Simulation summary

Nb₁₂Zn₃Al in Pmmm / r2SCAN / unit-cell volume: 274.4 Å³ / number of formula units Z: 1 / volume per atom: 17.15 Å³
Y₈SiAs₄S₃ in R3̄m / r2SCAN / cell volume V (hexagonal axes): 1128 Å³ / number of formula units Z: 3
MgGeO₃ in R32 / LDA / unit-cell volume (hexagonal axes): 282.4 Å³ / number of atoms in the cell: 30
Na5Ca3SbN in P4mm / r2SCAN / cell volume (40 atoms): 1163 Å³
Sr₂LaScO₅ in C2/m / r2SCAN / unit cell volume (Z = 6): 842.4 Å³
InB₃N₄ in Imm2 / PBE+D3(BJ) / cell volume V (Z = 2): 182.6 Å³
TaIr7 in Fm-3m / HSE06 / conventional cell volume (32 atoms): 458.6 Å³
Sc₄IrPd₃ in P4/mmm / PBEsol / unit-cell volume: 136.8 Å³ / number of formula units Z: 1
HfTiV₄Mn₆ in I4/mmm / SevenNet-0 (machine-learned potential) / unit-cell volume: 305.6 Å³ / number of formula units Z: 2 / volume per atom: 12.73 Å³
Mo₂SSe₃ in P3̄m1 / GFN1-xTB (tight binding) (remark: doubtful: it relaxed to a cell whose proportions differ from the given one's by over 8%) / volume of the unit cell: 236.2 Å³ / number of formula units Z: 2
MgK₂ZnH₆ in Fm3̄m / LDA / volume of the unit cell (40 atoms): 457.0 Å³
Ba₃Mg₂As₄ in C2/m / PET-OMAD-S+D3(BJ) (machine-learned potential) / unit cell volume: 493.9 Å³ / number of atoms in the cell: 18
MgCd₂Sn in P4/mmm / PBEsol / conventional cell volume (4 atoms): 88.53 Å³
Li₂SrMnF₆ in R3 / r²SCAN+U / conventional cell volume (hexagonal axes, Z = 3): 343.2 Å³
Li₄MgZnCd₂As₄ in I4̄2m / HSEsol / conventional cell volume: 456.0 Å³ / number of formula units Z: 2 / volume per atom: 19.00 Å³
BiRhI6 in C2 / HSE06+D3(BJ) / cell volume: 574.4 Å³ / number of formula units Z: 2